Simulation summary

When gamma-diindium triselenide is calculated with r2SCAN+rVV10, the volume of the conventional unit cell is 866.4 Å³, the number of formula units Z is 6 and the volume per atom is 28.88 Å³. When KYbS2 in No. 194 is calculated with SCAN+rVV10, the volume of the conventional unit cell is 194.3 Å³, the number of atoms in the cell is 8 and the volume per atom is 24.29 Å³. When K4Na2(O2)3 in Pbca is calculated with HSE06+D3, the volume of the conventional unit cell is 770.9 Å³ and the number of formula units Z is 4. When Cs4Ti3F13 in I-4m2 is calculated with r2SCAN+U, the volume of the conventional unit cell is 746.8 Å³ and the number of atoms in the cell is 40. We ran r2SCAN on GaAl5B2N8 in No. 156 and found that its volume of the conventional unit cell is 151.3 Å³, its number of formula units Z is 1 and its volume per atom is 9.454 Å³. We ran PBE on NaDyS2 in No. 166 and found that its volume of the conventional unit cell (hexagonal axes) is 276.0 Å³, its number of atoms in the cell is 12 and its volume per atom is 23.00 Å³. We ran r2SCAN+U+rVV10 on TlMnH2Cl8 in No. 12 and found that its volume of the conventional unit cell is 549.8 Å³ and its number of formula units Z is 2. When NaMnPO4·H2O in No. 4 is calculated with r2SCAN+U+rVV10, the volume of the conventional unit cell (20 atoms) is 196.6 Å³ and the volume per atom is 9.830 Å³.